[r2SCAN] IrIn6 (P4/mmm): density of states at the Fermi level = 0.42 per eV per atom
[r2SCAN] Rh2TiSb (I4/mmm, no. 139): density of states at the Fermi level = 0.50 per eV per atom
[r2SCAN] BaPt2Sb2 (P2_1/m, no. 11): density of states at the Fermi level = 0.54 per eV per atom
[r2SCAN] YPd6Au6 (Immm, no. 71): density of states at the Fermi level = 0.44 per eV per atom